According to r²SCAN+U, TbFe3(BO3)4 in R32 has an AFM transition temperature T_N with 4f local moments omitted of 39 K, a mean-field ordering temperature excluding 4f moments of 73 K, a Curie-Weiss temperature Θ_CW (4f moments not included) of -115 K, a magnon bandwidth of 9.1 meV, a fastest spin-wave speed of 3.5 km/s and a smallest spin wave velocity of 2.2 km/s.